1. BeSe (No. 129): r2SCAN+rVV10 single-layer strain on separation from the parent crystal -0.2 %, repeat distance per layer in the bulk 5.66 Å, distance of closest approach between atoms of different layers 3.94 Å